First-principles data

We ran r²SCAN+rVV10 on Ca2 Cl9 Cs3 Cu1 (No. 12) and found that its effective valence band density of states (300 K) is 3e+20 per cm³, its energy separation to the next valence band of the same spin is 0.60 eV and its energy offset to the valence-band maximum of the other spin channel is 0.39 eV.

When Ti2InN (P63/mmc) is calculated with r²SCAN, the lightness (L*) is 79, the redness (a*) is -3, the yellowness (b*) is 4 and the chroma (C*ab) is 5.

We ran r²SCAN on Ir1 Mn1 Y1 (No. 74) and found that its formation enthalpy is -0.67 eV/atom.

We ran phonons alone in r²SCAN, at 300 K on Cu4 Ga2 Zn3 (No. 166) and found that its electron mean free path λ at 300 K (r2SCAN) is 13.8 nm.

When Ca1 Hg3 (No. 194) is calculated with r²SCAN, the first-neighbor distance r(Hg–Hg) is 3.15 angstrom and the NN Ca–Hg separation is 3.21 angstrom.

When As2 Ca1 Fe1 O10 Zn1 (No. 2) is calculated with r²SCAN+U, the one-dimensional r.m.s. amplitude of vibration of calcium atoms at 298 K is 0.122 angstrom, the one-dimensional r.m.s. amplitude of vibration of zinc atoms at 298 K is 0.098 angstrom, the one-dimensional r.m.s. amplitude of vibration of iron atoms at 298 K is 0.083 angstrom, the one-dimensional r.m.s. amplitude of vibration of arsenic atoms at 298 K is 0.076 angstrom and the one-dimensional r.m.s. amplitude of vibration of oxygen atoms at 298 K is 0.099 angstrom.

When ScGeSbTe4 (Pnma) (temperature: 900, bands: hse06, carriers: holes, doping: 19) is calculated with r²SCAN's bands fitted to HSE06's (with spin-orbit coupling), the energy gap Eg of the band structure used, at the HSE06+SOC level is 0.42 eV.

We ran N12 on Co3 Nb4 Pt1 Si8 (No. 121) and found that its electronic density of states near the Fermi level (within about 0.4 eV) is 0.567 states/eV per atom.